Calculated properties

Task: estimate the DFT-HSE06 result for YAuOTe (Cmme) (on the lattice of YAuOSe).
Answer: calculated bandgap energy 0.7 eV

Task: estimate the MACE-MPA-0 (machine-learned potential) result for TiSi2-type Al₂Ru (+0.5% isotropic strain within the (100) plane).
Answer: lowest zone-centre optic mode frequency (negative when imaginary) 125.6 cm-1